{"compound": "SrCsP", "space_group": "P4/nmm", "method": "an optimally tuned hybrid (PBE-based, with a spin-orbit correction)", "calculated E_g^dir − E_g (optimally tuned hybrid) [eV]": 0.17}
{"compound": "Al₂PbO₄", "space_group": "Ama2", "method": "an optimally tuned hybrid (PBE-based, with a spin-orbit correction)", "calculated E_g^dir − E_g (optimally tuned hybrid) [eV]": 0.00}
{"compound": "Mg(SH)I", "space_group": "P63mc", "method": "an optimally tuned hybrid (PBE-based, with a spin-orbit correction)", "calculated E_g^dir − E_g (optimally tuned hybrid) [eV]": 0.12}